Calculated properties

Compound & Space group & Method & Result \\
\hline
Ni$_3$Al$_4$ & C2/m & EAM (force field) & unit cell volume (14 atoms) 194.6 Å³ \\
TaNbRu$_2$ & P4/mmm & r2SCAN & cell volume V 63.44 Å³; number of formula units Z 1; volume per atom 15.86 Å³ \\
Ag3O & P-31m & optB88-vdW & unit-cell volume 126.0 Å³; number of formula units Z 2; volume per atom 15.75 Å³ \\
Zn$_2$Sc$_3$InO$_8$ & R$\bar{3}$m & MACE-MPA-0 (machine-learned potential) & unit cell volume (hexagonal axes) 524.7 Å³; number of formula units Z 3 \\
Ba$_2$CeZrO$_6$ & P4/mmm & PBEsol & cell volume V 159.7 Å³; number of formula units Z 1 \\
Gd$_3$Os & Pnma & r2SCAN & unit cell volume (Z = 4) 437.8 Å³ \\
Ti$_4$CrPd$_3$ & P4/mmm & r2SCAN & unit cell volume (8 atoms) 122.2 Å³ \\
Mn3Fe3Sn2 & P-6m2 & PBE & conventional cell volume 111.0 Å³; number of atoms in the cell 8; volume per atom 13.88 Å³ \\
SrPb$_2$SnTe$_4$ & P4/mmm & r2SCAN & conventional cell volume (8 atoms) 280.6 Å³; volume per atom 35.08 Å³ \\
Zn$_2$SeS & P$\bar{4}$m2 & PBEsol & unit cell volume (4 atoms) 83.13 Å³ \\
AsSeCl & P2$_1$/m & vdW-DF2 & unit cell volume 165.1 Å³; number of formula units Z 2 \\
spinel HgCr$_2$Se$_4$ & - & vdW-DF-cx & volume of the conventional unit cell 1243 Å³; number of formula units Z 8 \\
Zn2Al3GaSe8 & R-3m & PBEsol & conventional cell volume (hexagonal axes) 888.3 Å³; number of formula units Z 3 \\
Ti$_2$Ni$_7$ & Fmmm & PET-OMat-S (machine-learned potential) & unit cell volume 426.8 Å³; number of formula units Z 4 \\
Ag$_4$AlGaB$_2$S$_8$ & C2 & HSE06 & unit cell volume (32 atoms) 599.7 Å³ \\
Ge2InGaTe5 & P3m1 & LDA & cell volume V 241.9 Å³; number of atoms in the cell 9 \\
BeCdGe$_2$Sb$_4$ & I$\bar{4}$ & r2SCAN & unit cell volume 453.9 Å³; number of formula units Z 2 \\
Zn$_6$Se$_5$Te & P3m1 & r2SCAN & volume of the unit cell 284.4 Å³; number of formula units Z 1 \\
B2 VMn & - & PBEsol & unit cell volume (Z = 1) 23.04 Å³; volume per atom 11.52 Å³ \\
In$_4$P$_3$As & R3m & PET-OMAD-S (machine-learned potential) & conventional cell volume (hexagonal axes) 626.3 Å³; number of atoms in the cell 24; volume per atom 26.09 Å³ \\
TlAlSeTe & R3m & LDA & unit-cell volume (hexagonal axes) 349.8 Å³; number of atoms in the cell 12 \\
ZrAg$_4$As$_3$ & Pm & r2SCAN+rVV10 & unit cell volume (80 atoms) 1473 Å³; volume per atom 18.41 Å³ \\
Mg$_3$Al$_3$N$_5$ & P1 & HSE06 & unit-cell volume 491.9 Å³; number of formula units Z 4 \\
Ni$_3$Sn$_4$ & C2/m & r2SCANh & unit cell volume (Z = 2) 245.0 Å³; volume per atom 17.50 Å³ \\
Ti$_3$Ni$_3$PdAs$_4$ & Pm & r2SCAN & unit cell volume (Z = 1) 165.1 Å³ \\
TiSnSeTe3 & P3m1 & rVV10 & cell volume V 173.9 Å³; number of formula units Z 1 \\
NaLiRaSnSe$_4$ & I$\bar{4}$ & r2SCAN & cell volume V (16 atoms) 472.3 Å³ \\
Be$_2$Zn$_3$SSe$_4$ & R3m & SevenNet-0 (machine-learned potential) & volume of the conventional unit cell (hexagonal axes) 615.5 Å³; number of formula units Z 3 \\
PtBrCl & P$\bar{1}$ & r2SCAN+rVV10 & unit cell volume (Z = 2) 144.0 Å³ \\
PrAg16Ga8Al7Se32 & P-4 & HSEsol & unit cell volume 1567 Å³; number of atoms in the cell 64 \\
La$_2$Sc$_3$GaN$_6$ & Pm & r2SCAN & unit-cell volume 160.5 Å³; number of formula units Z 1 \\
BaCa2CdCl8 & P2/m & r2SCAN+rVV10 & cell volume (12 atoms) 344.4 Å³ \\